Computed values

Ra3In2O5Br2 [I4/mmm] by HSE06 -> calculated band gap 2.38 eV